Calculated properties

- B2 CdO: DFT-PBEsol cell volume (2 atoms) 24.10 Å³
- rhombohedral Ca1 Ga2 O7 Sb2 (space group R32): DFT-r2SCAN cell volume (hexagonal axes) 570.8 Å³, number of formula units Z 3